DFT results

compound  symmetry  case  functional  remark  static relative permittivity  lab value
ordered Sc0.5In0.5N  No. 156  -  GGA-PBEsol  -  13  -
B2HfK2O6  No. 166  -  r²SCAN  -  8  -
rutile-type O2Zr  No. 136  (001) biaxial strain, ε = +0.5%  GGA-PBEsol  -  36  O2Zr (phase not stated): static permittivity 25 (gate dielectric)
Al2GaO6Sc  No. 146  -  GGA-PBEsol  -  14  -
B2Be2O7Th  No. 62  -  r²SCAN  -  21  -
ordered Ga0.5Al0.5P  No. 26  +2.4% strain applied along the [001] axis  GGA-PBEsol  -  12  -
CaLaLiSe3  No. 44  -  r2SCAN+rVV10  -  22  -
BrLaS  No. 14  -  r2SCAN+D4  -  12  -
BaMg2Se3  Cmc21  -  r²SCAN  -  8  -
ordered Na0.25Li0.75I  No. 221  -  GGA-PBEsol  -  18  -
cotunnite (Cl2Pb)  -  -  GGA-PBEsol  -  29  static permittivity 33.5 (C23, at 5 MHz)
BrCsF4  No. 71  -  r²SCAN  -  7  -
CdS3SeZn3  No. 8  (001) biaxial strain, ε = +0.8%  r²SCAN  -  9  -
ordered AlP0.5As0.5  No. 160  under 3 GPa pressure  GGA-PBEsol  -  11  -
F6KMg2Rb  No. 225  -  GGA-PBE  -  7  -
Si3SnC2  P321  -  GGA-PBEsol  doubtful  18  -
AlCoO8V2  No. 3  -  r²SCAN  -  75  -
Cl4Cs2Sr  No. 139  -  r2SCAN+rVV10  -  10  -
LiS2Sb  No. 36  -  r2SCAN+rVV10  -  23  -
CdSe  No. 216  constrained to the CdS lattice  GGA-PBEsol  doubtful  10  unstrained CdSe (hexagonal, P63mc): static permittivity 10
spinel N4Zr3  -  -  GGA-PBE  doubtful  152  N4Zr3 (amorphous): static permittivity 36 (film, grown by atomic layer deposition)
O2Ti  No. 180  -  GGA-PBEsol  -  8  O2Ti (rutile, P42/mnm): static permittivity 173 (single crystal, along the principal crystal axis)
BrNTh  No. 129  -  r2SCAN+rVV10  -  20  -
Rb2SiP2  Ibam  -  r2SCAN+rVV10  -  8  -